[r²SCAN] calcium silver oxide Ca2AgO3 (C2/m, no. 12): elastic stiffness constant C46 = -11.1 GPa
[LAK] K2PtCl6-type K2RuBr6: density of states within about 0.2 eV of the Fermi energy = 0.635 states/eV per atom, degree of spin polarisation around EF = -100 %, largest local magnetic moment (spin contribution) = 1.488 Bohr magnetons
[r²SCAN] Ni-Cu compound Ni2Cu (P-3m1, no. 164): zz component of the Ni electric-field-gradient tensor in its principal axis system = -1.58 ×10²¹ V/m², asymmetry parameter of the electric field gradient at Ni = 0.00, Ni quadrupolar coupling constant CQ (absolute value) = 6.19 MHz, highest-frequency Ni NQR line = 3.10 MHz, zz component of the Cu electric-field-gradient tensor in its principal axis system = -0.42 ×10²¹ V/m², asymmetry parameter of the electric field gradient at Cu = 0.00
[r2SCAN+rVV10 shifted to the HSE06 gap] sodium thallium chloride Na6TlCl8 (Fm-3m, no. 225): α at 589 nm (direct transitions only) = 0.00 per μm, limiting efficiency of a 0.5-micrometre-thick solar cell based on the direct absorption spectrum = 4.8 %
[r2SCAN+rVV10] Rb2AgTaSe4 (Fddd): distance to the convex hull = 0.0 meV/atom, cohesive energy per atom = 4.08 eV per atom, ρ = 5.08 g/cm3, heat of formation with spin-orbit effects included = -1.080 eV per atom
[r²SCAN] ordered Ba0.5Ca0.5F2 (I4_1/amd, no. 141): bulk modulus = 72 GPa
[r²SCAN] Na-Eu-Sn compound Na10EuSn12 (I-43m, no. 217): n(Sn 5p) per atom summed over filled states = 2.9, mean energy of the filled tin 5p states measured from the valence band edge = -1.89 eV
[r²SCAN] PdNb4S8 (P63/mmc): 400–700 nm absorption cross section per volume of a sphere in water in the small-particle limit = 8.6 μm²/μm³, 700–1350 nm absorption cross section per volume of a sphere in water in the small-particle limit = 10 μm²/μm³